{"formula": "GaSc3O", "sg": "P63/mmc, hexagonal", "case": "tin substituting for gallium (Sn_Ga), on 1 of 6 sublattice sites", "xc": "r²SCAN", "density of states N(E) averaged over approximately EF ± 0.4 eV [states/eV per atom]": 0.777}
{"formula": "Mg7SCl12", "sg": "R-3, rhombohedral", "xc": "r²SCAN", "electron effective mass [m0]": 0.39}
{"formula": "Zn4V3", "sg": "P21/m, monoclinic", "xc": "r²SCAN", "remark": "metallic, and in good metals electrons carry most of the heat", "B/G ratio": 2.13, "compressional wave velocity [km/s]": 5.13, "transverse wave speed cT [km/s]": 2.76, "Debye velocity [km/s]": 3.08, "Debye temperature (ΘD) [K]": 382, "lower limit of lattice thermal conductivity [W m-1 K-1]": 1.0}
{"formula": "Na5AsS4Cl2", "sg": "Amm2", "xc": "r²SCAN+rVV10", "volume per atom [Å^3/atom]": 24.1}
{"formula": "Al2PbS4", "sg": "Cccm, orthorhombic", "xc": "r²SCAN shifted to the HSE06 gap", "photon energy at which the direct absorption coefficient reaches 1 μm⁻¹ [eV]": 3.76, "calculated energy difference ΔE (absorption onset minus band gap) [eV]": 0.27, "photon energy at which the direct absorption coefficient reaches 10 μm⁻¹ [eV]": 3.93, "direct absorption coefficient at 589 nm [per μm]": 0.00, "ideal solar cell efficiency for a 0.5 μm thick absorber with direct absorption only [%]": 0.5}
{"formula": "potassium orthostannate", "sg": "P-1, triclinic", "case": "fluorine substituting for oxygen (F_O), 2i, frac. coords. 0.03 0.8 0.88, growth conditions minimizing the defect's E_form", "xc": "r²SCAN with HSE06 band edges", "remark": "further charges may be stable", "formation energy with the Fermi level at midgap [eV]": 0.43}
{"formula": "V3NbO10", "sg": "P-4m2, tetragonal", "xc": "r²SCAN", "remark": "signs depend on the cell's orientation", "d31 coefficient for second-harmonic generation [pm/V]": -0.41}
{"formula": "double perovskite tricalcium tungstate", "case": "oxygen interstitial (O_i), at the allowed chemical potentials that minimize its formation energy", "xc": "r²SCAN with HSE06 band edges", "remark": "further charges may be stable", "formation energy with the Fermi level at midgap [eV]": 2.03}
{"formula": "Ti5MnIr4", "sg": "P4/mmm", "xc": "r²SCAN", "interband contribution to ε2 at 3 eV": 23, "interband contribution to ε2 at 5 eV": 15}
{"formula": "MnCu6Au2", "sg": "C2/m", "xc": "r²SCAN", "absolute value of the spin moment μS at the Mn site (SOC included) [μ_B]": 4.03}
{"formula": "glassy Al0.25Hf0.125O0.625", "case": "carbon interstitial defect (C_i)", "xc": "HSE", "remark": "this method failed its lab check; a learned potential made the glass", "standard deviation over sites of the +4/+3 transition level above the valence band edge [eV]": 0.37, "standard deviation over sites of the +3/+2 transition level above the valence band edge [eV]": 0.54, "standard deviation over sites of the +2/+1 transition level above the valence band edge [eV]": 0.30, "standard deviation over sites of the 0/-1 transition level above the valence band edge [eV]": 0.21, "standard deviation over sites of the -1/-2 transition level above the valence band edge [eV]": 0.44, "standard deviation over sites of the -2/-3 transition level above the valence band edge [eV]": 0.43}
{"formula": "NbTi3Zr", "sg": "C2/m, monoclinic", "xc": "r²SCAN", "plasma frequency ωp [eV]": 2.69, "vF,rms [×10⁵ m/s]": 1.98, "bulk resistivity × electron mean free path [×10⁻¹⁶ Ω m²]": 14.6, "smallest intraband plasma frequency [eV]": 1.67, "largest intraband plasma frequency [eV]": 3.12, "ρ × λ (best axis) [×10⁻¹⁶ Ω m²]": 11.3}